Al2Se3 (aluminum selenide) (space group R-3c, No. 167)
functional: r²SCAN
total magnetization: 0.00 μB per formula unit

Ra3TiS5 (space group I4/mcm, No. 140)
functional: r2SCAN+rVV10
magnetic moment per formula unit: 0.00 μB

Y3CrB7 (space group Cmcm)
functional: PBE
remark: other calculations of this phase find no net moment
total magnetic moment: 0.79 μB/formula unit

Sr2CoO3Cl (space group P4/nmm, No. 129)
functional: PBE
net magnetic moment per f.u.: 0.00 μB

zinc-blende CdSe (space group F-43m)
functional: r2SCAN+rVV10
net magnetic moment per f.u.: 0.00 μB

TlMn3Fe4O12 (space group C2/m, No. 12)
functional: r²SCAN
remark: another spin order may be lower
net magnetic moment: 4.0 μB/formula unit

Zr4RhSi (space group I422, No. 97)
functional: r²SCAN
net magnetic moment per f.u.: 0.00 μB

MgMn2B2 (space group I4/mmm, No. 139)
functional: TM
remark: another spin order may be lower
total magnetic moment per formula unit: 1.02 μB